Computed values

formula  space group  case  method  remark  surface energy [J/m²]
cubic BAs  F-43m, cubic  (311) facet  r2SCAN  may be polar  1.94
W₃Zr₂Si  P4₃32, cubic  (110) facet  r2SCAN  -  2.44
SnHgAs₂  I-42d, tetragonal  (110) facet  r2SCAN+rVV10  -  0.59
GeV2O6  P-1  (001) surface, ending in O over V  r2SCAN  -  0.64
SbS₂  C2/m, monoclinic  (311) facet  r2SCAN+rVV10  -  0.36
Ge3N4  P31c  (11-20) surface  r2SCAN  may be polar  2.07
CoFe₂  I4/mmm, tetragonal  (110) facet, 4.0 Å thick film  HSE12s  doubtful: it includes the strain energy of another functional's geometry  2.21
NbTe₅  Cmcm, orthorhombic  (041) facet  r2SCAN+rVV10  -  0.20
Sr₃GeO₅  I4cm, tetragonal  (101) facet  r2SCAN  may be polar  1.15
chalcopyrite MgSiN₂  -  (101) facet  r2SCAN  -  2.71
Bi8In3Nb4MoO28  P1  (1-12) surface  r2SCAN  may be polar  0.75
SnNi₄Sc  F-43m, cubic  (110) facet, top layer half a plane of Ni, then ScNi₂Sn  r2SCAN  -  1.77
ZnO  Pnma, orthorhombic  (001) facet, 7.8 Å thick film  HSE06  -  0.51
PbCa₂O₄  Pbam, orthorhombic  (010) facet  r2SCAN  -  1.22
ZnHg₂S₃  Cmc2₁, orthorhombic  (010) facet, 10.5 Å thick film  SevenNet-l3i5 (machine-learned potential)  -  0.20
YAsS  Pnma, orthorhombic  (100) facet, top layer S, then Y  r2SCAN  -  0.57